r²SCAN predicts that hexagonal Li2O2 (P63/mmc) (temperature: 300, grain: 5) has a r2SCAN-BTE phonon thermal conductivity at room temperature, maximised over all directions of 7.27 W m⁻¹ K⁻¹, a r2SCAN-BTE orientationally averaged lattice thermal conductivity at room temperature in the isotopically pure limit of 6.81 W m⁻¹ K⁻¹, a four-phonon (4ph) share of scattering among the phonons responsible for heat transport at room temperature from the Peierls–Boltzmann equation in r2SCAN of 18 % and a phonon mean free path at which the normalized cumulative κL reaches 0.5 (BTE with r2SCAN, T = 300 K) of 6.5 nm. r²SCAN predicts that Li2CaSiO4 (I-42m) (temperature: 300) has a r2SCAN-BTE phonon thermal conductivity at room temperature, maximised over all directions of 8.85 W m⁻¹ K⁻¹, a r2SCAN-BTE orientationally averaged lattice thermal conductivity at room temperature in the isotopically pure limit of 7.98 W m⁻¹ K⁻¹, a four-phonon (4ph) share of scattering among the phonons responsible for heat transport at room temperature from the Peierls–Boltzmann equation in r2SCAN of 13 % and a phonon mean free path at which the normalized cumulative κL reaches 0.5 (BTE with r2SCAN, T = 300 K) of 20.8 nm.